Computed values

## YSeS (Immm)
r2SCAN+rVV10 results
unit cell volume (Z = 4): 283.1 Å³
volume per atom: 23.59 Å³

## Al₃GaAs₂SbP (Pm)
PBE+D3 results
conventional cell volume: 192.5 Å³
number of atoms in the cell: 8

## LaCaAs (P4/nmm)
r2SCAN+rVV10 results
cell volume: 165.2 Å³
number of atoms in the cell: 6

## VHf₆Sb₂ (P6̄2m)
DFT (PBEsol) results
unit cell volume: 184.8 Å³
number of formula units Z: 1

## chalcopyrite ZnGeAs2 (I-42d)
DFT (PBEsol) results
unit cell volume: 357.8 Å³
number of formula units Z: 4

## GaAuTi (P6̄m2)
AM05 results
unit-cell volume (Z = 2): 96.68 Å³
volume per atom: 16.11 Å³

## LiNaO (Cmmm)
hybrid DFT (HSE06) results
volume of the unit cell (Z = 4): 149.9 Å³

## ScCaS₂ (P6₃/mmc)
mBEEF results
unit cell volume (Z = 2): 164.7 Å³

## marcasite cobalt disulfide
DFT (r2SCAN) results
unit cell volume (6 atoms): 86.34 Å³

## SrBa₂Cl₆ (P6̄2m)
r2SCAN+D3(BJ) results
cell volume V: 246.9 Å³
number of atoms in the cell: 9
volume per atom: 27.43 Å³

## La3RhAu5 (Amm2)
DFT (r2SCAN) results
unit cell volume: 434.3 Å³
number of atoms in the cell: 18
volume per atom: 24.13 Å³

## Mg₄BaGe₃ (P4/mmm)
DFT (r2SCAN) results
unit-cell volume: 187.3 Å³
number of formula units Z: 1
volume per atom: 23.41 Å³

## Ta2Nb2VMoN6 (P-6)
DFT (PBEsol) results
unit cell volume (12 atoms): 129.0 Å³
volume per atom: 10.75 Å³

## Zr2S3Te (P3m1)
rVV10 results
unit-cell volume: 150.3 Å³
number of formula units Z: 1

## WSnO₅ (Pm)
PET-OMAD-S (machine-learned potential) results
unit cell volume (Z = 1): 95.48 Å³

## WSc₂Ba₃O₉ (P3̄m1)
r2SCAN+rVV10 results
unit cell volume (15 atoms): 207.8 Å³

## Ir2PtCoSi4 (Pm)
DFT (PBE) results
volume of the unit cell: 112.8 Å³
number of atoms in the cell: 8

## Rb3K2BaBr6 (C2/m)
r2SCAN+rVV10 results
unit cell volume: 921.1 Å³
number of atoms in the cell: 24

## C54 titanium disilicide (Fddd)
PET-MAD (a learned potential that was trained on r2SCAN), at its own relaxed structure and not DFT's results
cell volume V: 332.4 Å³
number of formula units Z: 8

## ilmenite NiTiO3 (R-3)
DFT (r2SCAN) results
cell volume V (hexagonal axes, 30 atoms): 300.1 Å³

## TlRbI₂ (I4₁/amd)
DFT (r2SCAN) results
unit-cell volume (Z = 4): 754.2 Å³

## K₂GeAs₂ (Ibam)
PBEsol+D3(BJ) results
unit cell volume: 571.2 Å³
number of atoms in the cell: 20

## Ge₃Se₂Te (P2/m)
PET-OMAD-S (machine-learned potential) results
unit-cell volume (12 atoms): 275.3 Å³

## ScAgOS (I-4m2)
SevenNet-l3i5 (machine-learned potential) results
unit cell volume: 259.3 Å³
number of atoms in the cell: 16